* BaMoO7U in #63: r2SCAN+rVV10 shear modulus 42 GPa, Young's modulus 105 GPa
* beta-F2Pb: HSE06@PBE calculated smallest direct gap 5.832 eV [experimental value: band gap 5.0 eV (CaF2 type, approximate)]
* V5RuGa2 in P-4m2: PBEsol calculated band gap 0.0 eV
* MoNNb in #156: r2SCAN resistivity times mean free path, ρλ (mean over directions) 6.751 10⁻¹⁶ Ω m², resistivity times mean free path, ρλ (in the basal plane) 7.232 10⁻¹⁶ Ω m², resistivity times mean free path, ρλ (along c) 5.958 10⁻¹⁶ Ω m², Poisson's ratio (Hill average) 0.354, longitudinal speed of sound in a polycrystal 6.557 km/s, transverse speed of sound in a polycrystal 3.113 km/s
* half-Heusler LiMgSb in #216: PBE density 3.43 g/cm³, cohesive energy 2.51 eV/atom
* NaLiMn2Cl6 in Pmn21: HSE06 calculated band gap 5.6 eV
* BiSbSeTe2 in #10, 2D slab, layer count 2: r2SCAN+D3(BJ) cleavage energy 0.3 J/m2
* I3MnRb in #74: HSE06 calculated least direct gap 2.99 eV